LiPu2Br6 (P-31m, trigonal)
functional: r²SCAN+rVV10
Fermi-level DOS projected onto Pu 6d orbitals (per eV per Pu atom): 0.084
Fermi-level DOS projected onto Pu 5f orbitals (per eV per Pu atom): 3.37
Fermi-level DOS projected onto Br 4p orbitals (per eV per Br atom): 0.038

BaCa2Pt2 (I4/mmm)
functional: DFT-r2SCAN
Fermi-level DOS projected onto Ba 5d orbitals (per eV per Ba atom): 0.44
Fermi-level DOS projected onto Ca 3d orbitals (per eV per Ca atom): 0.51
Fermi-level DOS projected onto Pt 5d orbitals (per eV per Pt atom): 0.14

BaZnIn3 (I-4m2, tetragonal)
functional: DFT-r2SCAN
Fermi-level DOS projected onto Ba 5d orbitals (per eV per Ba atom): 0.36
Fermi-level DOS projected onto Zn 3d orbitals (per eV per Zn atom): 0.008
Fermi-level DOS projected onto In 5s orbitals (per eV per In atom): 0.031
Fermi-level DOS projected onto In 5p orbitals (per eV per In atom): 0.36

VRhPt14 (P4/mmm, tetragonal)
functional: DFT-r2SCAN
Fermi-level DOS projected onto V 3d orbitals (per eV per V atom): 1.12
Fermi-level DOS projected onto Rh 4d orbitals (per eV per Rh atom): 2.08
Fermi-level DOS projected onto Pt 5d orbitals (per eV per Pt atom): 1.19

AuSn (Fddd, orthorhombic)
functional: DFT-r2SCAN
Fermi-level DOS projected onto Au 5d orbitals (per eV per Au atom): 0.10
Fermi-level DOS projected onto Sn 5s orbitals (per eV per Sn atom): 0.097
Fermi-level DOS projected onto Sn 5p orbitals (per eV per Sn atom): 0.59

NiRh2B (Pnma, orthorhombic)
functional: DFT-r2SCAN
Fermi-level DOS projected onto Ni 3d orbitals (per eV per Ni atom): 0.99
Fermi-level DOS projected onto Rh 4d orbitals (per eV per Rh atom): 0.63
Fermi-level DOS projected onto B 2p orbitals (per eV per B atom): 0.10

VAgAu2 (P4/mmm, tetragonal)
functional: DFT-r2SCAN
Fermi-level DOS projected onto V 3d orbitals (per eV per V atom): 0.91
Fermi-level DOS projected onto Ag 4d orbitals (per eV per Ag atom): 0.035
Fermi-level DOS projected onto Au 5d orbitals (per eV per Au atom): 0.094

YPd7Te2 (I4/mmm, tetragonal)
functional: DFT-r2SCAN
Fermi-level DOS projected onto Y 4d orbitals (per eV per Y atom): 0.24
Fermi-level DOS projected onto Pd 4d orbitals (per eV per Pd atom): 0.33
Fermi-level DOS projected onto Te 5s orbitals (per eV per Te atom): 0.042
Fermi-level DOS projected onto Te 5p orbitals (per eV per Te atom): 0.67

CuMnAsS4 (Imma)
functional: DFT-r2SCAN
Fermi-level DOS projected onto Cu 3d orbitals (per eV per Cu atom): 0.21
Fermi-level DOS projected onto Mn 3d orbitals (per eV per Mn atom): 0.43
Fermi-level DOS projected onto As 4s orbitals (per eV per As atom): 0.19
Fermi-level DOS projected onto As 4p orbitals (per eV per As atom): 0.037
Fermi-level DOS projected onto S 3p orbitals (per eV per S atom): 0.35

YMgRhPd (F-43m, cubic)
functional: DFT-r2SCAN
Fermi-level DOS projected onto Y 4d orbitals (per eV per Y atom): 0.52
Fermi-level DOS projected onto Rh 4d orbitals (per eV per Rh atom): 0.45
Fermi-level DOS projected onto Pd 4d orbitals (per eV per Pd atom): 0.26

Y2TiPt4Ga3 (P-4m2)
functional: DFT-r2SCAN
Fermi-level DOS projected onto Y 4d orbitals (per eV per Y atom): 0.91
Fermi-level DOS projected onto Ti 3d orbitals (per eV per Ti atom): 1.90
Fermi-level DOS projected onto Pt 5d orbitals (per eV per Pt atom): 0.22
Fermi-level DOS projected onto Ga 4s orbitals (per eV per Ga atom): 0.044
Fermi-level DOS projected onto Ga 4p orbitals (per eV per Ga atom): 0.44

YPd2Sn4 (Pnma, orthorhombic)
functional: DFT-r2SCAN
Fermi-level DOS projected onto Y 4d orbitals (per eV per Y atom): 0.56
Fermi-level DOS projected onto Pd 4d orbitals (per eV per Pd atom): 0.18
Fermi-level DOS projected onto Sn 5s orbitals (per eV per Sn atom): 0.090
Fermi-level DOS projected onto Sn 5p orbitals (per eV per Sn atom): 0.25

Sc2AuC (P63/mmc)
functional: DFT-r2SCAN
Fermi-level DOS projected onto Sc 3d orbitals (per eV per Sc atom): 0.62
Fermi-level DOS projected onto Au 5d orbitals (per eV per Au atom): 0.049
Fermi-level DOS projected onto C 2p orbitals (per eV per C atom): 0.13

Ba3Pd (Cmcm)
functional: r²SCAN+rVV10
Fermi-level DOS projected onto Ba 5d orbitals (per eV per Ba atom): 0.68
Fermi-level DOS projected onto Pd 4d orbitals (per eV per Pd atom): 0.071

CrPd6Ag (P4/mmm, tetragonal)
functional: DFT-r2SCAN
Fermi-level DOS projected onto Cr 3d orbitals (per eV per Cr atom): 1.24
Fermi-level DOS projected onto Pd 4d orbitals (per eV per Pd atom): 1.27
Fermi-level DOS projected onto Ag 4d orbitals (per eV per Ag atom): 0.10

TiMnRuGa (F-43m, cubic)
functional: DFT-r2SCAN
Fermi-level DOS projected onto Ti 3d orbitals (per eV per Ti atom): 0.53
Fermi-level DOS projected onto Mn 3d orbitals (per eV per Mn atom): 0.68
Fermi-level DOS projected onto Ru 4d orbitals (per eV per Ru atom): 0.34
Fermi-level DOS projected onto Ga 4s orbitals (per eV per Ga atom): 0.014
Fermi-level DOS projected onto Ga 4p orbitals (per eV per Ga atom): 0.14

BaAuGe (P213)
functional: DFT-r2SCAN
Fermi-level DOS projected onto Ba 5d orbitals (per eV per Ba atom): 0.30
Fermi-level DOS projected onto Au 5d orbitals (per eV per Au atom): 0.083
Fermi-level DOS projected onto Ge 4s orbitals (per eV per Ge atom): 0.014
Fermi-level DOS projected onto Ge 4p orbitals (per eV per Ge atom): 0.39

La2MnPt4Ge3 (P-4m2, tetragonal)
functional: DFT-r2SCAN
Fermi-level DOS projected onto La 5d orbitals (per eV per La atom): 0.58
Fermi-level DOS projected onto La 4f orbitals (per eV per La atom): 0.069
Fermi-level DOS projected onto Mn 3d orbitals (per eV per Mn atom): 0.31
Fermi-level DOS projected onto Pt 5d orbitals (per eV per Pt atom): 0.27
Fermi-level DOS projected onto Ge 4s orbitals (per eV per Ge atom): 0.030
Fermi-level DOS projected onto Ge 4p orbitals (per eV per Ge atom): 0.33

Hf3PdPt2In2Al (Amm2, orthorhombic)
functional: DFT-r2SCAN
Fermi-level DOS projected onto Hf 5d orbitals (per eV per Hf atom): 0.36
Fermi-level DOS projected onto Pd 4d orbitals (per eV per Pd atom): 0.070
Fermi-level DOS projected onto Pt 5d orbitals (per eV per Pt atom): 0.13
Fermi-level DOS projected onto In 5s orbitals (per eV per In atom): 0.018
Fermi-level DOS projected onto In 5p orbitals (per eV per In atom): 0.11
Fermi-level DOS projected onto Al 3p orbitals (per eV per Al atom): 0.097

HfNi6Al6 (Immm, orthorhombic)
functional: DFT-r2SCAN
Fermi-level DOS projected onto Hf 5d orbitals (per eV per Hf atom): 0.88
Fermi-level DOS projected onto Ni 3d orbitals (per eV per Ni atom): 0.54
Fermi-level DOS projected onto Al 3p orbitals (per eV per Al atom): 0.31

CaY3Cu4 (R-3m, rhombohedral)
functional: DFT-r2SCAN
Fermi-level DOS projected onto Ca 3d orbitals (per eV per Ca atom): 0.44
Fermi-level DOS projected onto Y 4d orbitals (per eV per Y atom): 0.81
Fermi-level DOS projected onto Cu 3d orbitals (per eV per Cu atom): 0.093

Ag2CuInF6 (P21/c, monoclinic)
functional: DFT-r2SCAN
Fermi-level DOS projected onto Ag 4d orbitals (per eV per Ag atom): 0.004
Fermi-level DOS projected onto Cu 3d orbitals (per eV per Cu atom): 2.11
Fermi-level DOS projected onto In 5s orbitals (per eV per In atom): 0.050
Fermi-level DOS projected onto In 5p orbitals (per eV per In atom): 0.020
Fermi-level DOS projected onto F 2p orbitals (per eV per F atom): 0.039

Cu5Sn2S7 (C2, monoclinic)
functional: DFT-r2SCAN
Fermi-level DOS projected onto Cu 3d orbitals (per eV per Cu atom): 0.49
Fermi-level DOS projected onto Sn 5s orbitals (per eV per Sn atom): 0.012
Fermi-level DOS projected onto Sn 5p orbitals (per eV per Sn atom): 0.035
Fermi-level DOS projected onto S 3p orbitals (per eV per S atom): 0.35

NbNi9As2 (P4/mmm, tetragonal)
functional: DFT-r2SCAN
Fermi-level DOS projected onto Nb 4d orbitals (per eV per Nb atom): 0.32
Fermi-level DOS projected onto Ni 3d orbitals (per eV per Ni atom): 0.46
Fermi-level DOS projected onto As 4s orbitals (per eV per As atom): 0.046
Fermi-level DOS projected onto As 4p orbitals (per eV per As atom): 0.40

Pd3InAl2 (P4/mmm, tetragonal)
functional: DFT-r2SCAN
Fermi-level DOS projected onto Pd 4d orbitals (per eV per Pd atom): 0.16
Fermi-level DOS projected onto In 5s orbitals (per eV per In atom): 0.069
Fermi-level DOS projected onto In 5p orbitals (per eV per In atom): 0.27
Fermi-level DOS projected onto Al 3p orbitals (per eV per Al atom): 0.24

Ni2NbIn (Fm-3m, cubic)
functional: DFT-r2SCAN
Fermi-level DOS projected onto Ni 3d orbitals (per eV per Ni atom): 0.55
Fermi-level DOS projected onto Nb 4d orbitals (per eV per Nb atom): 0.79
Fermi-level DOS projected onto In 5s orbitals (per eV per In atom): 0.009
Fermi-level DOS projected onto In 5p orbitals (per eV per In atom): 0.18

PbTa3S6 (P63/mcm, hexagonal)
functional: DFT-r2SCAN
Fermi-level DOS projected onto Pb 6s orbitals (per eV per Pb atom): 0.004
Fermi-level DOS projected onto Pb 6p orbitals (per eV per Pb atom): 0.11
Fermi-level DOS projected onto Ta 5d orbitals (per eV per Ta atom): 0.66
Fermi-level DOS projected onto S 3p orbitals (per eV per S atom): 0.067

LaPd3Si (P4mm, tetragonal)
functional: DFT-r2SCAN
Fermi-level DOS projected onto La 5d orbitals (per eV per La atom): 0.70
Fermi-level DOS projected onto La 4f orbitals (per eV per La atom): 0.086
Fermi-level DOS projected onto Pd 4d orbitals (per eV per Pd atom): 0.28
Fermi-level DOS projected onto Si 3p orbitals (per eV per Si atom): 0.55

Hf6FeRu5 (Immm, orthorhombic)
functional: DFT-r2SCAN
Fermi-level DOS projected onto Hf 5d orbitals (per eV per Hf atom): 0.17
Fermi-level DOS projected onto Fe 3d orbitals (per eV per Fe atom): 0.33
Fermi-level DOS projected onto Ru 4d orbitals (per eV per Ru atom): 0.12

SrCaGa2Sn2 (P63/mmc, hexagonal)
functional: DFT-r2SCAN
Fermi-level DOS projected onto Sr 4d orbitals (per eV per Sr atom): 0.21
Fermi-level DOS projected onto Ca 3d orbitals (per eV per Ca atom): 0.27
Fermi-level DOS projected onto Ga 4s orbitals (per eV per Ga atom): 0.062
Fermi-level DOS projected onto Ga 4p orbitals (per eV per Ga atom): 0.19
Fermi-level DOS projected onto Sn 5s orbitals (per eV per Sn atom): 0.011
Fermi-level DOS projected onto Sn 5p orbitals (per eV per Sn atom): 0.17

CaRh3Ge7 (R-3c, rhombohedral)
functional: DFT-r2SCAN
Fermi-level DOS projected onto Ca 3d orbitals (per eV per Ca atom): 0.19
Fermi-level DOS projected onto Rh 4d orbitals (per eV per Rh atom): 0.20
Fermi-level DOS projected onto Ge 4s orbitals (per eV per Ge atom): 0.036
Fermi-level DOS projected onto Ge 4p orbitals (per eV per Ge atom): 0.22

LaY3Bi4 (Cmmm)
functional: r²SCAN+rVV10
Fermi-level DOS projected onto La 5d orbitals (per eV per La atom): 0.14
Fermi-level DOS projected onto La 4f orbitals (per eV per La atom): 0.033
Fermi-level DOS projected onto Y 4d orbitals (per eV per Y atom): 0.12
Fermi-level DOS projected onto Bi 6s orbitals (per eV per Bi atom): 0.00
Fermi-level DOS projected onto Bi 6p orbitals (per eV per Bi atom): 0.079